{"formula": "SnSi₂O₆", "sg": "C2, No. 5", "xc": "LDA", "cell volume V [Å³]": 241.7, "number of formula units Z": 2}
{"formula": "NiAu3In8", "sg": "Pm-3m", "xc": "PET-OMAD-S (machine-learned potential)", "cell volume V [Å³]": 266.1, "number of formula units Z": 1, "volume per atom [Å³]": 22.17}
{"formula": "Ti", "sg": "P6/mmm, No. 191", "xc": "r2SCAN", "cell volume V (3 atoms) [Å³]": 51.10}
{"formula": "Y2Al3SnSi", "sg": "Cm", "xc": "PET-OMAD-S (machine-learned potential)", "cell volume V (Z = 2) [Å³]": 287.1}
{"formula": "Pd", "xc": "PBE", "cell volume V (4 atoms) [Å³]": 61.22}
{"formula": "Cd₆Se₅Te", "sg": "R3, No. 146", "xc": "LDA", "cell volume V (hexagonal axes) [Å³]": 1016, "number of formula units Z": 3, "volume per atom [Å³]": 28.23}
{"formula": "Nb6PdGa", "sg": "P3", "xc": "PBEsol", "cell volume V [Å³]": 402.8, "number of formula units Z": 3}
{"formula": "FePtNi2", "sg": "R-3m", "xc": "SevenNet-0 (machine-learned potential)", "cell volume V (hexagonal axes) [Å³]": 149.3, "number of formula units Z": 3}
{"formula": "NbRe", "sg": "Pm-3m", "xc": "PBE", "cell volume V [Å³]": 32.80, "number of atoms in the cell": 2, "volume per atom [Å³]": 16.40}
{"formula": "In3Al2P2As3", "sg": "R3m", "xc": "MACE-MPA-0 (machine-learned potential)", "cell volume V (hexagonal axes) [Å³]": 771.9, "number of formula units Z": 3, "volume per atom [Å³]": 25.73}
{"formula": "HfSe₂Cl₂", "sg": "C2/m, No. 12", "xc": "r²SCAN+rVV10", "cell volume V [Å³]": 488.2, "number of atoms in the cell": 20}
{"formula": "BaNi₂P₂O₈", "sg": "R3̄, No. 148", "xc": "SevenNet-0 (machine-learned potential)", "cell volume V (hexagonal axes, Z = 3) [Å³]": 488.9}
{"formula": "GeSiSe₄", "sg": "I4̄, No. 82", "xc": "r2SCAN", "cell volume V [Å³]": 328.1, "number of atoms in the cell": 12}
{"formula": "ZrTi₂Rh", "sg": "Immm, No. 71", "xc": "r2SCAN", "cell volume V (Z = 2) [Å³]": 138.6}
{"formula": "MgZnO2", "sg": "P-6m2", "xc": "r2SCAN", "cell volume V (4 atoms) [Å³]": 44.63, "volume per atom [Å³]": 11.16}
{"formula": "SnS", "sg": "P6₃mc, No. 186", "xc": "mBEEF", "cell volume V (4 atoms) [Å³]": 125.1}